Computed values

| formula | symmetry | theory | result |
|---|---|---|---|
| PrFeSi2 | Cmcm | DFT (PBE) | cell volume V (16 atoms) 282.9 Å³ |
| Pt$_3$Mo | Pm$\bar{3}$m, No. 221 | HSE12s | unit cell volume (Z = 1) 61.02 Å³; volume per atom 15.25 Å³ |
| PtSe$_2$ | P6$_3$/mmc, No. 194 | rev-vdW-DF2 | volume of the conventional unit cell (Z = 2) 125.0 Å³ |
| Hf2Au2In | P42/mnm | r2SCAN meta-GGA | conventional cell volume 397.6 Å³; number of atoms in the cell 20; volume per atom 19.88 Å³ |